Simulation summary

1. GeSSe (Ima2, no. 46): r2SCAN+rVV10 unit cell volume 331.9 Å³, number of formula units Z 4